Computed values

YZnSbO (space group P4/nmm); r2SCAN; theoretical direct gap E_g,dir: 0.811 eV
In3Al2Ga2N2As5 (space group Cm); PET-OMat-S (machine-learned potential); mean atomic volume: 21.7 Å3/atom